First-principles data

[r²SCAN] CoGeO3 [R32] (remark: another spin order may be lower): total magnetic moment per formula unit = 3.0 μB
[r2SCAN+rVV10] Y5Se4S [I4/mmm, tetragonal]: total magnetic moment per formula unit = 0.00 μB
[r²SCAN] Tb4Pb2C [I4/mmm] (remark: 4f moments left out): total magnetic moment per formula unit = 0.00 μB
[r²SCAN] CsBa2La18Cu32Au6 [R-3m, rhombohedral] (remark: the magnetic order is undecided): total magnetic moment per formula unit = 0.74 μB
[r2SCAN+rVV10] Na2SrCdSb2 (sodium strontium cadmium antimonide) [Pmc21, orthorhombic]: total magnetic moment per formula unit = 0.00 μB
[r²SCAN] SiC [P63/mmc]: total magnetic moment per formula unit = 0.00 μB
[PBE] Mn4Te3Se [Pm-3m, cubic] (remark: not the ground state): total magnetic moment per formula unit = 18.06 μB
[r²SCAN] Cs2TeO3 [P321, trigonal]: total magnetic moment per formula unit = 0.00 μB
[r²SCAN] Ca3Zn3Sb4 (calcium zinc antimonide) [I-43d, cubic]: total magnetic moment per formula unit = 0.00 μB
[HSEsol] SrGe2Cl4 [P-3m1]: total magnetic moment per formula unit = 0.00 μB
[PBE] K2TiTeO6 [R3, rhombohedral]: total magnetic moment per formula unit = 0.00 μB
[r²SCAN] WMo3C4 (tungsten molybdenum carbide) [P-6m2, hexagonal]: total magnetic moment per formula unit = 0.00 μB
[PBE+U] Mn3GeO5 [P-421m, tetragonal]: total magnetic moment per formula unit = 0.00 μB
[LDA] intermetallic HfIrPtNi [Pmmm, orthorhombic]: total magnetic moment per formula unit = 0.00 μB
[PBE] Mn4Co4PbSi3 (manganese cobalt lead silicide) [Pm, monoclinic] (remark: another spin order may be lower): total magnetic moment per formula unit = 14.42 μB
[SCAN] NaCrTeS4 [P2/m] (remark: another spin order may be lower): total magnetic moment per formula unit = 3.00 μB